Ba₃Ag₂S₄ [C2/m, no. 12] was studied in r2SCAN+rVV10 shifted to the HSE06 gap, where its theoretical absorption threshold measured from the band-gap energy equals 0.10 eV, its threshold energy for direct absorption of 10 per micrometer equals 3.25 eV, its coefficient of direct absorption for 589 nm light equals 0.00 per μm and its photovoltaic efficiency limit of a 0.5 μm film from direct optical transitions equals 7.3 %.
Cu2Mn2O7 [C2/c] was studied in r2SCAN+U shifted to the HSE06 gap, where its theoretical absorption threshold measured from the band-gap energy equals 0.07 eV, its threshold energy for direct absorption of 10 per micrometer equals 2.94 eV, its coefficient of direct absorption for 589 nm light equals 0.00 per μm and its photovoltaic efficiency limit of a 0.5 μm film from direct optical transitions equals 10.9 %.
Within r2SCAN+U shifted to the HSE06 gap, Rb₂SrV₃F₁₂ [C2/m, no. 12] is found to have a theoretical absorption threshold measured from the band-gap energy of 0.00 eV, a threshold energy for direct absorption of 10 per micrometer of 1.09 eV, a coefficient of direct absorption for 589 nm light of 0.00 per μm and a photovoltaic efficiency limit of a 0.5 μm film from direct optical transitions of 14.1 %.
Within r2SCAN shifted to the HSE06 gap, moëloite (Pb₆Sb₆S₁₇) is found to have a theoretical absorption threshold measured from the band-gap energy of 0.51 eV, a threshold energy for direct absorption of 10 per micrometer of 2.52 eV, a coefficient of direct absorption for 589 nm light of 1.2 per μm and a photovoltaic efficiency limit of a 0.5 μm film from direct optical transitions of 16.8 %.
CsLaTe₂ [P6₃/mmc, no. 194] was studied in r2SCAN+rVV10 shifted to the HSE06 gap, where its theoretical absorption threshold measured from the band-gap energy equals 0.47 eV, its threshold energy for direct absorption of 10 per micrometer equals 2.86 eV, its coefficient of direct absorption for 589 nm light equals 0.00 per μm and its photovoltaic efficiency limit of a 0.5 μm film from direct optical transitions equals 6.5 %.
RbICl₆ [C2/c, no. 15] was studied in r2SCAN shifted to the HSE06 gap + spin-orbit coupling, where its theoretical absorption threshold measured from the band-gap energy equals 0.14 eV, its threshold energy for direct absorption of 10 per micrometer equals 2.78 eV, its coefficient of direct absorption for 589 nm light equals 0.00 per μm and its photovoltaic efficiency limit of a 0.5 μm film from direct optical transitions equals 7.8 %.
Within r2SCAN+rVV10 shifted to the HSE06 gap, CsAgOsCl6 [C2] is found to have a theoretical absorption threshold measured from the band-gap energy of 0.01 eV, a threshold energy for direct absorption of 10 per micrometer of 2.33 eV, a coefficient of direct absorption for 589 nm light of 1.2 per μm and a photovoltaic efficiency limit of a 0.5 μm film from direct optical transitions of 20.6 %.
GdPuO₄ [I4₁/amd, no. 141] was studied in r2SCAN shifted to the HSE06 gap, where its theoretical absorption threshold measured from the band-gap energy equals 0.47 eV, its threshold energy for direct absorption of 10 per micrometer equals 2.37 eV, its coefficient of direct absorption for 589 nm light equals 3.3 per μm and its photovoltaic efficiency limit of a 0.5 μm film from direct optical transitions equals 20.2 %.
Within r2SCAN+rVV10 shifted to the HSE06 gap, CrNpSe₄ [P2/m, no. 10] is found to have a theoretical absorption threshold measured from the band-gap energy of 0.30 eV, a threshold energy for direct absorption of 10 per micrometer of 1.59 eV, a coefficient of direct absorption for 589 nm light of 26 per μm and a photovoltaic efficiency limit of a 0.5 μm film from direct optical transitions of 22.7 %.
Within r2SCAN+U shifted to the HSE06 gap, cobalt(III) phosphate [Cmcm, no. 63] is found to have a theoretical absorption threshold measured from the band-gap energy of 0.05 eV, a threshold energy for direct absorption of 10 per micrometer of 2.91 eV, a coefficient of direct absorption for 589 nm light of 0.00 per μm and a photovoltaic efficiency limit of a 0.5 μm film from direct optical transitions of 7.3 %.
Within r2SCAN+rVV10 shifted to the HSE06 gap, RbAgMnSe₂ [Cmme, no. 67] is found to have a theoretical absorption threshold measured from the band-gap energy of 0.06 eV, a threshold energy for direct absorption of 10 per micrometer of 3.03 eV, a coefficient of direct absorption for 589 nm light of 0.00 per μm and a photovoltaic efficiency limit of a 0.5 μm film from direct optical transitions of 7.8 %.
C₁₀H₁₀N₂S₆ [P1̄, no. 2] was studied in r2SCAN+rVV10 shifted to the HSE06 gap, where its theoretical absorption threshold measured from the band-gap energy equals 0.05 eV, its threshold energy for direct absorption of 10 per micrometer equals 1.61 eV, its coefficient of direct absorption for 589 nm light equals 28 per μm and its photovoltaic efficiency limit of a 0.5 μm film from direct optical transitions equals 31.6 %.
Within r2SCAN shifted to the HSE06 gap, KMn(CN)₃ [P2₁/c, no. 14] is found to have a theoretical absorption threshold measured from the band-gap energy of 0.16 eV, a threshold energy for direct absorption of 10 per micrometer of 2.25 eV, a coefficient of direct absorption for 589 nm light of 0.00 per μm and a photovoltaic efficiency limit of a 0.5 μm film from direct optical transitions of 16.1 %.
palladous bromide [C2/c, no. 15] was studied in r2SCAN+rVV10 shifted to the HSE06 gap, where its theoretical absorption threshold measured from the band-gap energy equals 0.55 eV, its threshold energy for direct absorption of 10 per micrometer equals 2.62 eV, its coefficient of direct absorption for 589 nm light equals 0.00 per μm and its photovoltaic efficiency limit of a 0.5 μm film from direct optical transitions equals 10.8 %.
C₁₂H₁₆NiS₈ [P1, no. 1] was studied in r2SCAN+rVV10 shifted to the HSE06 gap, where its theoretical absorption threshold measured from the band-gap energy equals 0.00 eV, its threshold energy for direct absorption of 10 per micrometer equals 0.64 eV, its coefficient of direct absorption for 589 nm light equals 1.3 per μm and its photovoltaic efficiency limit of a 0.5 μm film from direct optical transitions equals 5.3 %.
Within r2SCAN+rVV10 shifted to the HSE06 gap, Rb₃YPu₂Te₆ [C2/m, no. 12] is found to have a theoretical absorption threshold measured from the band-gap energy of 0.32 eV, a threshold energy for direct absorption of 10 per micrometer of 3.12 eV, a coefficient of direct absorption for 589 nm light of 0.081 per μm and a photovoltaic efficiency limit of a 0.5 μm film from direct optical transitions of 14.3 %.
Rb₃Li₂PuBr₉ [P3̄m1, no. 164] was studied in r2SCAN+rVV10 shifted to the HSE06 gap, where its theoretical absorption threshold measured from the band-gap energy equals 0.46 eV, its threshold energy for direct absorption of 10 per micrometer equals 4.30 eV, its coefficient of direct absorption for 589 nm light equals 2.9 per μm and its photovoltaic efficiency limit of a 0.5 μm film from direct optical transitions equals 21.1 %.
C₂₂H₁₀F₆ [P2₁/c, no. 14] was studied in r2SCAN+rVV10 shifted to the HSE06 gap, where its theoretical absorption threshold measured from the band-gap energy equals 0.00 eV, its threshold energy for direct absorption of 10 per micrometer equals 3.15 eV, its coefficient of direct absorption for 589 nm light equals 0.00 per μm and its photovoltaic efficiency limit of a 0.5 μm film from direct optical transitions equals 2.6 %.
CsCr5S8 [C2/m] was studied in r2SCAN shifted to the HSE06 gap, where its theoretical absorption threshold measured from the band-gap energy equals 0.17 eV, its threshold energy for direct absorption of 10 per micrometer equals 2.48 eV, its coefficient of direct absorption for 589 nm light equals 0.43 per μm and its photovoltaic efficiency limit of a 0.5 μm film from direct optical transitions equals 18.0 %.
Zr₃TeCl₇ [P3m1, no. 156] was studied in r2SCAN+rVV10 shifted to the HSE06 gap, where its theoretical absorption threshold measured from the band-gap energy equals 0.12 eV, its threshold energy for direct absorption of 10 per micrometer equals 1.68 eV, its coefficient of direct absorption for 589 nm light equals 4.4 per μm and its photovoltaic efficiency limit of a 0.5 μm film from direct optical transitions equals 22.0 %.
Within r2SCAN+rVV10 shifted to the HSE06 gap, Ba₅Bi₃O [I4/mcm, no. 140] is found to have a theoretical absorption threshold measured from the band-gap energy of 0.21 eV, a threshold energy for direct absorption of 10 per micrometer of 0.73 eV, a coefficient of direct absorption for 589 nm light of 23 per μm and a photovoltaic efficiency limit of a 0.5 μm film from direct optical transitions of 9.8 %.
NaLi3Np2Se6 [C2/m] was studied in r2SCAN shifted to the HSE06 gap, where its theoretical absorption threshold measured from the band-gap energy equals 0.04 eV, its threshold energy for direct absorption of 10 per micrometer equals 2.43 eV, its coefficient of direct absorption for 589 nm light equals 6.3 per μm and its photovoltaic efficiency limit of a 0.5 μm film from direct optical transitions equals 27.7 %.
Within r2SCAN shifted to the HSE06 gap, FrBe4As3 [P4/mmm] is found to have a theoretical absorption threshold measured from the band-gap energy of 0.20 eV, a threshold energy for direct absorption of 10 per micrometer of 3.47 eV, a coefficient of direct absorption for 589 nm light of 2.1 per μm and a photovoltaic efficiency limit of a 0.5 μm film from direct optical transitions of 24.5 %.
SnSiTe₃ [C2/m, no. 12] was studied in r2SCAN+rVV10 shifted to the HSE06 gap, where its theoretical absorption threshold measured from the band-gap energy equals 0.39 eV, its threshold energy for direct absorption of 10 per micrometer equals 1.09 eV and its photovoltaic efficiency limit of a 0.5 μm film from direct optical transitions equals 3.0 %.
Within r2SCAN+U+rVV10 shifted to the HSE06 gap, RbCoBr4 [I41/amd] is found to have a theoretical absorption threshold measured from the band-gap energy of 0.01 eV, a threshold energy for direct absorption of 10 per micrometer of 2.26 eV, a coefficient of direct absorption for 589 nm light of 0.00 per μm and a photovoltaic efficiency limit of a 0.5 μm film from direct optical transitions of 17.1 %.
Ba₂AuN [R3̄m, no. 166] was studied in r2SCAN+rVV10 shifted to the HSE06 gap, where its theoretical absorption threshold measured from the band-gap energy equals 0.10 eV, its threshold energy for direct absorption of 10 per micrometer equals 1.76 eV, its coefficient of direct absorption for 589 nm light equals 22 per μm and its photovoltaic efficiency limit of a 0.5 μm film from direct optical transitions equals 29.1 %.
Within r2SCAN+rVV10 shifted to the HSE06 gap, C₃₆H₂₈N₂NiO₂ [P1̄, no. 2] is found to have a theoretical absorption threshold measured from the band-gap energy of 0.02 eV, a coefficient of direct absorption for 589 nm light of 0.00 per μm and a photovoltaic efficiency limit of a 0.5 μm film from direct optical transitions of 7.3 %.
Within r2SCAN shifted to the HSE06 gap, CaLaH₅ [I4₁md, no. 109] is found to have a theoretical absorption threshold measured from the band-gap energy of 1.39 eV, a threshold energy for direct absorption of 10 per micrometer of 3.29 eV, a coefficient of direct absorption for 589 nm light of 0.00 per μm and a photovoltaic efficiency limit of a 0.5 μm film from direct optical transitions of 2.6 %.
Within r2SCAN+rVV10 shifted to the HSE06 gap, Rb₃Cu₃P₂ [R3̄m, no. 166] is found to have a theoretical absorption threshold measured from the band-gap energy of 0.26 eV, a threshold energy for direct absorption of 10 per micrometer of 2.55 eV, a coefficient of direct absorption for 589 nm light of 0.00 per μm and a photovoltaic efficiency limit of a 0.5 μm film from direct optical transitions of 16.2 %.
Within r2SCAN+rVV10 shifted to the HSE06 gap, In₃IBr₂ [I4/mmm, no. 139] is found to have a theoretical absorption threshold measured from the band-gap energy of 0.14 eV, a threshold energy for direct absorption of 10 per micrometer of 2.51 eV, a coefficient of direct absorption for 589 nm light of 3.7 per μm and a photovoltaic efficiency limit of a 0.5 μm film from direct optical transitions of 26.9 %.
Within r2SCAN+rVV10 shifted to the HSE06 gap, CsNbS4 [C2/c] is found to have a theoretical absorption threshold measured from the band-gap energy of 0.07 eV, a threshold energy for direct absorption of 10 per micrometer of 2.07 eV, a coefficient of direct absorption for 589 nm light of 12 per μm and a photovoltaic efficiency limit of a 0.5 μm film from direct optical transitions of 26.8 %.
K₃La₃US₈ [R3̄m, no. 166] was studied in r2SCAN+rVV10 shifted to the HSE06 gap, where its theoretical absorption threshold measured from the band-gap energy equals 0.09 eV, its threshold energy for direct absorption of 10 per micrometer equals 4.67 eV, its coefficient of direct absorption for 589 nm light equals 0.00 per μm and its photovoltaic efficiency limit of a 0.5 μm film from direct optical transitions equals 8.6 %.